Calculated properties

r2SCAN+rVV10 run on monoclinic PdNbI6 (C2/m) finished: cell volume V (16 atoms) = 580.3 Å³
r²SCAN run on monoclinic Mg6Ag5Zn (P2/m) finished: cell volume V = 214.9 Å³, number of formula units Z = 1